{"formula": "Ga3In2P4Sb", "sg": "Imm2", "case": "on the lattice of Ga3In2As4Sb", "xc": "GGA-PBEsol", "lowest q = 0 optical phonon frequency ν_opt (minus sign if imaginary) [cm-1]": 42.27}
{"formula": "Ra3As2S8", "sg": "P-3m1", "xc": "r2SCAN+rVV10", "energy above the hull (EAH) [meV/atom]": 0.0, "cohesive energy per atom [eV per atom]": 4.04, "calculated density [g/cm3]": 4.99, "formation enthalpy with spin-orbit coupling [eV per atom]": -1.290}
{"formula": "yttrium indium gallium bromide (YInGa2Br6)", "sg": "R3", "xc": "r2SCAN+rVV10", "electron mass m* in the basal (ab) plane [m0]": 2.4, "electron effective mass along c [m0]": 1.5}
{"formula": "strontium molybdenum oxide (Sr5Mo3O12)", "sg": "P2_1/c", "case": "double counting: following, bands: r2scan, kelvin: 600", "xc": "r2SCAN+DMFT at 600 K, paramagnetic", "paramagnetic DMFT band gap [eV]": 0.0, "largest DMFT instantaneous on-site magnetic moment (z component) [μB]": 1.70}